First-principles data

MgGeP2 (P-4m2), electron carriers / r²SCAN + SOC (remark: The undoped crystal's own electrons and holes change the coefficient by 10 μV/K or more up to 10¹⁸ per cm³ at 600 K and up to 10¹⁹ at 900 K, and the second set's often at heavier doping and lower temperature too. Those values hang on the gap, and on giving electrons and holes the same relaxation time. r2SCAN usually makes a gap too narrow. HSE06 gives these bands a gap of 1.01 eV) / highest power factor normalised by the relaxation time at room temperature with a Seebeck coefficient of magnitude no less than 100 microvolts per K 5.8 ×10¹⁰ W/(m K² s) / highest power factor normalised by the relaxation time at 600 K with a Seebeck coefficient of magnitude no less than 100 microvolts per K 17 ×10¹⁰ W/(m K² s) / highest power factor normalised by the relaxation time at 900 K with a Seebeck coefficient of magnitude no less than 100 microvolts per K 50 ×10¹⁰ W/(m K² s)
AgBa4Sb3O12 (Im-3m), electron carriers / HSE06 + SOC / peak τ-scaled power factor σS²/τ at room temperature 2.2 ×10¹⁰ W/(m K² s) / peak τ-scaled power factor σS²/τ at 600 K 6.0 ×10¹⁰ W/(m K² s) / peak τ-scaled power factor σS²/τ at 900 K 11 ×10¹⁰ W/(m K² s)
MgBaAs2 (Fmm2), electron carriers / r²SCAN + SOC (remark: The undoped crystal's own electrons and holes change the coefficient by 10 μV/K or more up to 10¹⁹ per cm³ at 300 K, up to 10¹⁹ at 600 K and up to 10²⁰ at 900 K, and the second set's often at heavier doping and lower temperature too. Those values hang on the gap, and on giving electrons and holes the same relaxation time. r2SCAN usually makes a gap too narrow. HSE06 gives these bands a gap of 0.12 eV) / highest power factor normalised by the relaxation time at 900 K with a Seebeck coefficient of magnitude no less than 100 microvolts per K 38 ×10¹⁰ W/(m K² s)
AuTbGe (P6_3mc), hole-type charge carriers / DFT-HSE06 / peak τ-scaled power factor σS²/τ at room temperature 0.93 ×10¹⁰ W/(m K² s) / peak τ-scaled power factor σS²/τ at 600 K 3.9 ×10¹⁰ W/(m K² s) / peak τ-scaled power factor σS²/τ at 900 K 9.0 ×10¹⁰ W/(m K² s)
HgAg2SiS4 (I-42m), electron carriers / HSE06 + SOC / highest power factor normalised by the relaxation time at 600 K with a Seebeck coefficient of magnitude no less than 100 microvolts per K 5.2 ×10¹⁰ W/(m K² s) / highest power factor normalised by the relaxation time at 900 K with a Seebeck coefficient of magnitude no less than 100 microvolts per K 11 ×10¹⁰ W/(m K² s)
PdSrF4 (I4/mcm), hole-type charge carriers / HSE06 + SOC (remark: The holes are so heavy that they may hop rather than move in bands, which the calculation assumes) / peak τ-scaled power factor σS²/τ at room temperature 6.5 ×10¹⁰ W/(m K² s) / peak τ-scaled power factor σS²/τ at 600 K 4.4 ×10¹⁰ W/(m K² s) / peak τ-scaled power factor σS²/τ at 900 K 3.1 ×10¹⁰ W/(m K² s)
Mo2CuSbO8 (C2/c), electron carriers / HSE06 + SOC / peak τ-scaled power factor σS²/τ at room temperature 10 ×10¹⁰ W/(m K² s) / peak τ-scaled power factor σS²/τ at 600 K 19 ×10¹⁰ W/(m K² s) / peak τ-scaled power factor σS²/τ at 900 K 22 ×10¹⁰ W/(m K² s)
HgAg2GeTe2Se2 (Fmm2), hole-type charge carriers / r²SCAN + SOC (remark: The undoped crystal's own electrons and holes change the coefficient by 10 μV/K or more up to 10¹⁹ per cm³ at 300 K, up to 10²⁰ at 600 K and up to 10²⁰ at 900 K, and the second set's often at heavier doping and lower temperature too. Those values, of which some even have their sign reversed, hang on the overlap, and on giving electrons and holes the same relaxation time. r2SCAN can close a real gap. HSE06 gives these bands a gap of 0.20 eV) / highest power factor normalised by the relaxation time at room temperature with a Seebeck coefficient of magnitude no less than 100 microvolts per K 14 ×10¹⁰ W/(m K² s)
orthorhombic Ba2SiO4, electron carriers / r²SCAN + SOC / highest power factor normalised by the relaxation time at room temperature with a Seebeck coefficient of magnitude no less than 100 microvolts per K 3.4 ×10¹⁰ W/(m K² s)
Ti3PtS8 (R-3m), electron carriers / HSE06 + SOC / peak τ-scaled power factor σS²/τ at room temperature 20 ×10¹⁰ W/(m K² s) / peak τ-scaled power factor σS²/τ at 600 K 56 ×10¹⁰ W/(m K² s) / peak τ-scaled power factor σS²/τ at 900 K 87 ×10¹⁰ W/(m K² s)
langasite-type SnGa5La3O14, hole-type charge carriers / r²SCAN + SOC / peak τ-scaled power factor σS²/τ at room temperature 13 ×10¹⁰ W/(m K² s) / peak τ-scaled power factor σS²/τ at 600 K 16 ×10¹⁰ W/(m K² s) / peak τ-scaled power factor σS²/τ at 900 K 15 ×10¹⁰ W/(m K² s)
AgGeSiP3 (Cm), electron carriers / HSE06 + SOC / peak τ-scaled power factor σS²/τ at room temperature 14 ×10¹⁰ W/(m K² s) / peak τ-scaled power factor σS²/τ at 600 K 50 ×10¹⁰ W/(m K² s) / peak τ-scaled power factor σS²/τ at 900 K 96 ×10¹⁰ W/(m K² s)
ZnGeAsP (Cc), electron carriers / r²SCAN + SOC / highest power factor normalised by the relaxation time at room temperature with a Seebeck coefficient of magnitude no less than 100 microvolts per K 16 ×10¹⁰ W/(m K² s)
Sr3BaSi2 (Pmc2_1), electron carriers / r²SCAN + SOC (remark: The undoped crystal's own electrons and holes change the coefficient by 10 μV/K or more up to 10¹⁸ per cm³ at 600 K and up to 10¹⁹ at 900 K, and the second set's often at heavier doping and lower temperature too. Those values hang on the gap, and on giving electrons and holes the same relaxation time. r2SCAN usually makes a gap too narrow. HSE06 gives these bands a gap of 0.56 eV) / highest power factor normalised by the relaxation time at room temperature with a Seebeck coefficient of magnitude no less than 100 microvolts per K 2.5 ×10¹⁰ W/(m K² s) / highest power factor normalised by the relaxation time at 600 K with a Seebeck coefficient of magnitude no less than 100 microvolts per K 6.6 ×10¹⁰ W/(m K² s) / highest power factor normalised by the relaxation time at 900 K with a Seebeck coefficient of magnitude no less than 100 microvolts per K 16 ×10¹⁰ W/(m K² s)
Ge3Te2Se (P3m1), hole-type charge carriers / r²SCAN + SOC (remark: The undoped crystal's own electrons and holes change the coefficient by 10 μV/K or more up to 10¹⁸ per cm³ at 600 K and up to 10¹⁹ at 900 K, and the second set's often at heavier doping and lower temperature too. Those values, of which some even have their sign reversed, hang on the gap, and on giving electrons and holes the same relaxation time. r2SCAN usually makes a gap too narrow. HSE06 gives these bands a gap of 0.57 eV) / peak τ-scaled power factor σS²/τ at room temperature 16 ×10¹⁰ W/(m K² s) / peak τ-scaled power factor σS²/τ at 600 K 45 ×10¹⁰ W/(m K² s) / peak τ-scaled power factor σS²/τ at 900 K 78 ×10¹⁰ W/(m K² s)
SnSr2S4 (Ama2), electron carriers / HSE06 + SOC / peak τ-scaled power factor σS²/τ at room temperature 2.4 ×10¹⁰ W/(m K² s) / peak τ-scaled power factor σS²/τ at 600 K 5.4 ×10¹⁰ W/(m K² s) / peak τ-scaled power factor σS²/τ at 900 K 7.3 ×10¹⁰ W/(m K² s)
ScCuBaSe3 (Cmcm), hole-type charge carriers / HSE06 + SOC / highest power factor normalised by the relaxation time at room temperature with a Seebeck coefficient of magnitude no less than 100 microvolts per K 3.1 ×10¹⁰ W/(m K² s)
AgNa3O2 (Ibam), hole-type charge carriers / HSE06 + SOC / highest power factor normalised by the relaxation time at room temperature with a Seebeck coefficient of magnitude no less than 100 microvolts per K 6.2 ×10¹⁰ W/(m K² s)
GeP2Se6 (R3), holes / r²SCAN + SOC (remark: The undoped crystal's own electrons and holes change the coefficient by 10 μV/K or more up to 10¹⁸ per cm³ at 600 K and up to 10²⁰ at 900 K, and the second set's often at heavier doping and lower temperature too. Those values, of which some even have their sign reversed, hang on the gap, and on giving electrons and holes the same relaxation time. r2SCAN usually makes a gap too narrow. HSE06 gives these bands a gap of 1.01 eV) / peak τ-scaled power factor σS²/τ at room temperature 25 ×10¹⁰ W/(m K² s) / peak τ-scaled power factor σS²/τ at 600 K 43 ×10¹⁰ W/(m K² s) / peak τ-scaled power factor σS²/τ at 900 K 49 ×10¹⁰ W/(m K² s)
Sn3PbTe4 (Cmmm), electron carriers / HSE06 + SOC / highest power factor normalised by the relaxation time at room temperature with a Seebeck coefficient of magnitude no less than 100 microvolts per K 2.4 ×10¹⁰ W/(m K² s) / highest power factor normalised by the relaxation time at 600 K with a Seebeck coefficient of magnitude no less than 100 microvolts per K 48 ×10¹⁰ W/(m K² s)
Na2MgAlF7 (Imma), holes / HSE06 + SOC (remark: The holes are so heavy that they may hop rather than move in bands, which the calculation assumes) / peak τ-scaled power factor σS²/τ at room temperature 11 ×10¹⁰ W/(m K² s) / peak τ-scaled power factor σS²/τ at 600 K 11 ×10¹⁰ W/(m K² s) / peak τ-scaled power factor σS²/τ at 900 K 9.1 ×10¹⁰ W/(m K² s)
SnSe3 (P21/m), holes / r²SCAN + SOC (remark: The undoped crystal's own electrons and holes change the coefficient by 10 μV/K or more up to 10²⁰ per cm³ at 300 K, up to 10²⁰ at 600 K and up to 10²¹ at 900 K, and the second set's often at heavier doping and lower temperature too. Those values hang on the overlap, and on giving electrons and holes the same relaxation time. r2SCAN can close a real gap. HSE06 gives these bands no gap) / peak τ-scaled power factor σS²/τ at room temperature 3.1 ×10¹⁰ W/(m K² s) / peak τ-scaled power factor σS²/τ at 600 K 8.3 ×10¹⁰ W/(m K² s) / peak τ-scaled power factor σS²/τ at 900 K 10 ×10¹⁰ W/(m K² s)
BiInO4 (P2/c), electrons / r²SCAN + SOC (remark: The undoped crystal's own electrons and holes change the coefficient by 10 μV/K or more up to 10¹⁹ per cm³ at 600 K and up to 10¹⁹ at 900 K, and the second set's often at heavier doping and lower temperature too. Those values hang on the gap, and on giving electrons and holes the same relaxation time. r2SCAN usually makes a gap too narrow. HSE06 gives these bands a gap of 1.16 eV) / peak τ-scaled power factor σS²/τ at room temperature 1.4 ×10¹⁰ W/(m K² s) / peak τ-scaled power factor σS²/τ at 600 K 3.9 ×10¹⁰ W/(m K² s) / peak τ-scaled power factor σS²/τ at 900 K 7.0 ×10¹⁰ W/(m K² s)
Cu3POSe3 (Cm), electron carriers / r²SCAN + SOC (remark: The undoped crystal's own electrons and holes change the coefficient by 10 μV/K or more up to 10¹⁸ per cm³ at 600 K and up to 10¹⁹ at 900 K, and the second set's often at heavier doping and lower temperature too. Those values hang on the gap, and on giving electrons and holes the same relaxation time. r2SCAN usually makes a gap too narrow. HSE06 gives these bands a gap of 1.28 eV) / peak τ-scaled power factor σS²/τ at room temperature 7.7 ×10¹⁰ W/(m K² s) / peak τ-scaled power factor σS²/τ at 600 K 24 ×10¹⁰ W/(m K² s) / peak τ-scaled power factor σS²/τ at 900 K 41 ×10¹⁰ W/(m K² s)
benitoite-type CaKP3O9, hole-type charge carriers / HSE06 + SOC / peak τ-scaled power factor σS²/τ at room temperature 11 ×10¹⁰ W/(m K² s) / peak τ-scaled power factor σS²/τ at 600 K 15 ×10¹⁰ W/(m K² s) / peak τ-scaled power factor σS²/τ at 900 K 15 ×10¹⁰ W/(m K² s)
NbS3-I (P-1), electrons / r²SCAN + SOC (remark: The undoped crystal's own electrons and holes change the coefficient by 10 μV/K or more up to 10¹⁹ per cm³ at 600 K and up to 10²⁰ at 900 K, and the second set's often at heavier doping and lower temperature too. Those values hang on the gap, and on giving electrons and holes the same relaxation time. r2SCAN usually makes a gap too narrow. HSE06 gives these bands a gap of 1.09 eV) / peak τ-scaled power factor σS²/τ at room temperature 9.0 ×10¹⁰ W/(m K² s) / peak τ-scaled power factor σS²/τ at 600 K 27 ×10¹⁰ W/(m K² s) / peak τ-scaled power factor σS²/τ at 900 K 51 ×10¹⁰ W/(m K² s)
Sr(IO3)2·H2O (C2/c), electron carriers / HSE06 + SOC / peak τ-scaled power factor σS²/τ at room temperature 13 ×10¹⁰ W/(m K² s) / peak τ-scaled power factor σS²/τ at 600 K 30 ×10¹⁰ W/(m K² s) / peak τ-scaled power factor σS²/τ at 900 K 41 ×10¹⁰ W/(m K² s)
MgZrS3O12 (R3c), electron carriers / HSE06 + SOC / peak τ-scaled power factor σS²/τ at room temperature 8.4 ×10¹⁰ W/(m K² s) / peak τ-scaled power factor σS²/τ at 600 K 7.3 ×10¹⁰ W/(m K² s) / peak τ-scaled power factor σS²/τ at 900 K 6.4 ×10¹⁰ W/(m K² s)
Cu2In2TeS3 (C2), electrons / r²SCAN + SOC (remark: The undoped crystal's own electrons and holes change the coefficient by 10 μV/K or more up to 10¹⁸ per cm³ at 600 K and up to 10¹⁹ at 900 K, and the second set's often at heavier doping and lower temperature too. Those values hang on the gap, and on giving electrons and holes the same relaxation time. r2SCAN usually makes a gap too narrow. HSE06 gives these bands a gap of 1.01 eV) / peak τ-scaled power factor σS²/τ at room temperature 1.0 ×10¹⁰ W/(m K² s) / peak τ-scaled power factor σS²/τ at 600 K 2.9 ×10¹⁰ W/(m K² s) / peak τ-scaled power factor σS²/τ at 900 K 5.8 ×10¹⁰ W/(m K² s)
NbLa2KO6 (C2/m), hole-type charge carriers / r²SCAN + SOC (remark: The holes are so heavy that they may hop rather than move in bands, which the calculation assumes) / peak τ-scaled power factor σS²/τ at room temperature 12 ×10¹⁰ W/(m K² s) / peak τ-scaled power factor σS²/τ at 600 K 13 ×10¹⁰ W/(m K² s) / peak τ-scaled power factor σS²/τ at 900 K 12 ×10¹⁰ W/(m K² s)
AlCdCl4 (P-1), electron carriers / HSE06 + SOC / peak τ-scaled power factor σS²/τ at room temperature 3.4 ×10¹⁰ W/(m K² s) / peak τ-scaled power factor σS²/τ at 600 K 8.3 ×10¹⁰ W/(m K² s) / peak τ-scaled power factor σS²/τ at 900 K 11 ×10¹⁰ W/(m K² s)
Sr2CdTeO6 (P21/c), electrons / HSE06 + SOC / peak τ-scaled power factor σS²/τ at room temperature 2.6 ×10¹⁰ W/(m K² s) / peak τ-scaled power factor σS²/τ at 600 K 7.2 ×10¹⁰ W/(m K² s) / peak τ-scaled power factor σS²/τ at 900 K 13 ×10¹⁰ W/(m K² s)